Calculated properties

| Crystal | Symmetry | System | Theory | Result |
|---|---|---|---|---|
| Sr$_3$SeF$_3$ | R-3 | neutral point defect $\mathrm{V_{Sr}}$, μ_Sr at the Sr-rich limit | r2SCAN meta-GGA | formation energy 1.8 eV |
| beta-GaSe | P6$_3$/mmc | at a temperature of 600 K | r2SCAN+rVV10 | lattice thermal conductivity within one 100 nm grain (a) 6.9 W/(m K); lattice thermal conductivity within one 100 nm grain (b) 6.9 W/(m K); lattice thermal conductivity within one 100 nm grain (c) 0.51 W/(m K) |
| InGeTe$_2$ | R-3m | - | PET-OMat-S (machine-learned potential) | volume 29 Å³/atom |
| LaScAgGa | F-43m | - | r2SCAN meta-GGA | permittivity at 633 nm (ε1) -1.6; permittivity at 633 nm (ε2) 14 |